Computed values

Crystal & Space group & Theory & Minimum Rh–Rh interatomic distance [angstrom] & First-neighbor distance r(W–Rh) [angstrom] & First-neighbor distance r(Ta–Rh) [angstrom] \\
\hline
tetragonal Ta$_{2}$WRh$_{9}$ & P4/mmm, tetragonal & r2SCAN meta-GGA & 2.69 & 2.69 & 2.72 \\